With vdW-DF-cx, we obtain for Mn2P2S3Se3 (space group R3) a net moment of 0.00 μB/formula unit.